Computed values

Q: What does r²SCAN give for Sr2MgAu4Sn3 in P-4m2, no. 115?
A: The ε2 at 3 eV excluding the intraband (Drude) term is 10 and the ε2 at 5 eV excluding the intraband (Drude) term is 5.7.

Task: estimate the r²SCAN result for half-Heusler TiIrSb in F-43m.
Answer: Kurtz–Perry effective second-harmonic generation coefficient dKP 14.2 pm/V, d_max for E(2ω) ∥ E(ω) 19.4 pm/V, n 4.026 and Miller coefficient 0.004 pm/V

Task: estimate the r²SCAN result for YTh3P4 in Pm-3m, no. 221.
Answer: Y 4d projected DOS at the Fermi level (states/eV per Y atom) 0.50, Th 6d projected DOS at the Fermi level (states/eV per Th atom) 0.56, Th 5f projected DOS at the Fermi level (states/eV per Th atom) 0.31 and P 3p projected DOS at the Fermi level (states/eV per P atom) 0.081

Q: What does r²SCAN give for the 193Ir Mössbauer spectrum of CaZr2IrO8 in Cmmm?
A: The isomeric shift of iridium referred to Ir metal is 0.67 mm/s.

Task: estimate the r²SCAN result for Y4Au3Li in P4/mmm (-2.4% biaxial strain in the (001) plane).
Answer: minimum optical phonon frequency ω_min at the Γ point (imaginary modes negative) 39.35 1/cm

Task: estimate the r²SCAN result for Mg2PtGa8 in P4/mmm, no. 123.
Answer: formation energy per atom -0.18 eV/atom

Q: What does HSE06 give for Cd2HgS3 in Cc, no. 9?
A: The calculated band-gap energy is 1.38 eV.

Task: estimate the evGW@r2SCAN result for In3AlSbP3 in Pmm2, no. 25.
Answer: calculated band-gap energy 1.34 eV

Q: What does r²SCAN give for TaNb4Cu4Si4 in I4/m?
A: The average QTAIM charge of Ta is 0.66 e, the average QTAIM charge of Nb is 0.96 e, the average QTAIM charge of Cu is -0.28 e and the average QTAIM charge of Si is -0.84 e.

Q: What does r2SCAN+rVV10 give for KSrInBr6 in P-31c, no. 163?
A: The Br-site Vzz is 23.7 ×10²¹ V/m², the quadrupole asymmetry parameter for bromine is 0.40, the magnitude of CQ(Br) is 177 MHz and the highest NQR transition frequency for Br is 90.9 MHz.

Q: What does HSEsol give for Fe2RuNi2Cu in C2, no. 5 (↑↑↓ spin order)?
A: The DOS within ~0.4 eV of EF is 0.396 states/eV per atom, the spin polarization ratio near the Fermi energy is -4.80 % and the largest local spin magnetic moment μ_spin is 3.375 μB.

Q: What does r2SCAN+rVV10 give for C8H8HoNO9 in P-1, no. 2?
A: The electron occupation of the 2p subshell per carbon atom is 2.4, the C 2p-band center vs. VBM (occupied states) is -5.82 eV, the electron occupation of the 2p subshell per oxygen atom is 4.8 and the O 2p-band center vs. VBM (occupied states) is -3.70 eV.

Task: estimate the r2SCAN+rVV10 result for LiAg2Bi3Se6 in C2/m, no. 12.
Answer: energy above the hull (EAH) 2 meV/atom, E_coh 3.15 eV/atom, theoretical density 7.56 g/cm3 and ΔEf with SOC -0.429 eV/atom

Q: What does PET-OMat-S (machine-learned potential) give for NbPt3 in I4/mmm, no. 139?
A: The elastic stiffness c44 is 129.9 GPa, the Poisson's ratio (Hill) is 0.324, the longitudinal sound speed in the polycrystalline material is 4.624 km s⁻¹, the S-wave velocity of the polycrystalline material is 2.361 km s⁻¹ and the elastic-constant Debye temperature TD is 312.9 K.

Task: estimate the r²SCAN result for MgAs2O4 in P4_2/mbc, no. 135 (600 K).
Answer: median vg (heat carriers, highest-κ direction) 2.6 km s⁻¹ and κ-weighted median phonon lifetime for transport along the most conductive direction 5.4 ps

Task: estimate the r2SCAN+rVV10 result for (H3O)Sc(H5O2)F5·2H2O in Pc, no. 7.
Answer: average electron effective mass 4.20 m_0

Q: What does r²SCAN give for Y3Co2Ge4 in C2/m?
A: The Y 4d projected DOS at the Fermi level (states/eV per Y atom) is 0.36, the Co 3d projected DOS at the Fermi level (states/eV per Co atom) is 0.58, the Ge 4s projected DOS at the Fermi level (states/eV per Ge atom) is 0.026 and the Ge 4p projected DOS at the Fermi level (states/eV per Ge atom) is 0.16.

Task: estimate the r²SCAN result for Ba3Eu2MoO9 in C2/m, no. 12.
Answer: net magnetization 0.80 μB/atom

Task: estimate the PBEsol result for Nd4AsTe3 in Cmmm, no. 65 (remark: 4f moments left out).
Answer: net magnetization 0.00 μB/atom

Q: What does r²SCAN give for Mg4NiRh3 in R-3m, no. 166?
A: The unscreened Drude plasma frequency ħω_p is 6.06 eV, the lowest plasmon frequency is 15.61 eV, the Q_LSP (−ε′/ε″) at 633 nm is 0.48, the solar absorptance αs (opaque) is 34 %, the visible light transmittance of a 10 nm film is 29 % and the hyperbolic spectral bandwidth Δ(ħω) is 0.00 eV.

Q: What does HSE06 give for C8H16Br2CuN8O2 in P2_1/c, no. 14?
A: The calculated Eg^dir is 3.16 eV.

Q: What does r²SCAN give for HfFeIr4Zn2 in P4/mmm, no. 123?
A: The lightness (L*) is 78, the a* is 0.00, the b* (CIELAB color) is 0.00 and the C* is 0.00.

Task: estimate the r²SCAN result for Hf3ZrAg2 in P4mm, no. 99.
Answer: lightness (L*) 77, a* 2, b* (CIELAB color) -4 and C* 5

Q: What does r²SCAN give for LaNiPtAl2 in P4/nmm, no. 129?
A: The real part of the dielectric function at 633 nm is -7.4 and the ε2 at 633 nm is 16.